First-principles data

Formula, Symmetry, Case, Theory, Remark, Result
baddeleyite (zirconium oxide), -, Y_Zr-Mg_Zr associate, HSE06, the host may rearrange around Mg_Zr–Y_Zr(+2); the host may rearrange around Mg_Zr(+1); the host may rearrange around Y_Zr(+1), pair binding energy for Mg_Zr (q = +1) + Y_Zr (q = +1) → (Mg_Zr-Y_Zr) (q = +2) (positive means attraction) 0.80 eV
monoclinic HfO2, P21/c, F on O's site next to a vacancy of O, HSE06, -, pair binding energy for F_O (q = +1) + v_O (q = +2) → (F_O-v_O) (q = +3) (positive means attraction) -0.38 eV; pair binding energy for F_O (q = +1) + v_O (q = +1) → (F_O-v_O) (q = +2) (positive means attraction) -0.24 eV; pair binding energy for F_O (q = +1) + v_O (q = 0) → (F_O-v_O) (q = +1) (positive means attraction) 0.02 eV; pair binding energy for F_O (q = +1) + v_O (q = -1) → (F_O-v_O) (q = 0) (positive means attraction) 0.34 eV; pair binding energy for F_O (q = 0) + v_O (q = -1) → (F_O-v_O) (q = -1) (positive means attraction) 0.49 eV; pair binding energy for F_O (q = 0) + v_O (q = -2) → (F_O-v_O) (q = -2) (positive means attraction) 0.54 eV
4H-carborundum, -, Fᵢ-B_C associate, HSE06, -, pair binding energy for EF at midgap (positive means attraction) 0.73 eV; pair binding energy for EF at the CBM (positive means attraction) -0.51 eV; pair binding energy for neutral pair from neutral constituents (positive means attraction) 3.27 eV
wurtzite gallium mononitride, P6₃mc, v_Ga-Zn_Ga associate, HSE06, Zn_Ga–v_Ga(-4) may not be converged; Zn_Ga–v_Ga can rearrange into a lower defect, pair binding energy for Zn_Ga (q = -1) + v_Ga (q = -3) → (Zn_Ga-v_Ga) (q = -4) (positive means attraction) -1.45 eV